## Zr5GaGe2 (I4/mcm)
PET-OMat-S (machine-learned potential) results
volume of the conventional unit cell (32 atoms): 634.1 Å³

## KH (Fm-3m)
PET-OMAD-S (machine-learned potential) results
cell volume V: 176.2 Å³
number of atoms in the cell: 8
volume per atom: 22.03 Å³

## La2PtCuGe2 (P-6m2)
SOGGA results
unit-cell volume (6 atoms): 129.9 Å³

## Ba-Ag-Ga compound Ba3Ag2Ga9 (Immm)
DFT (r2SCAN) results
volume of the unit cell: 640.1 Å³
number of atoms in the cell: 28
volume per atom: 22.86 Å³

## BaC2O6Pb (Pmm2)
DFT (r2SCAN) results
unit-cell volume (10 atoms): 131.8 Å³

## KSc2Ti6C8 (Cmmm)
DFT (r2SCAN) results
conventional cell volume (34 atoms): 480.1 Å³

## RbCO2F (P21/m)
DFT (r2SCAN) results
unit cell volume (10 atoms): 181.9 Å³

## Pt-Ni compound Pt7Ni (Fm-3m)
DFT (PBEsol) results
unit cell volume: 466.0 Å³
number of formula units Z: 4

## Zr-Nb-Ru compound ZrNb3Ru (R3m)
PET-OMat-S (machine-learned potential) results
unit-cell volume (hexagonal axes): 268.9 Å³
number of atoms in the cell: 15

## Pb4S2SeTe (Cm)
DFT (r2SCAN) results
volume of the unit cell: 468.1 Å³
number of formula units Z: 2
volume per atom: 29.26 Å³

## ZnAl2HfN4 (I-42m)
vdW-DF2 results
unit cell volume: 204.3 Å³
number of atoms in the cell: 16

## B3P2Sb (Imm2)
DFT (PBEsol) results
cell volume V (12 atoms): 160.2 Å³

## δ′-Ti2N (I41/amd)
DFT (r2SCAN) results
cell volume: 151.0 Å³
number of formula units Z: 4

## HNSr (Pnma)
DFT (PBEsol) results
cell volume (12 atoms): 162.2 Å³

## SnGe (tin germanide) (P-3m1)
vdW-DF3-opt1 results
unit-cell volume: 113.9 Å³
number of formula units Z: 2

## AsGaIn2P2 (P3m1)
SevenNet-0 (machine-learned potential) results
cell volume: 152.9 Å³
number of atoms in the cell: 6
volume per atom: 25.49 Å³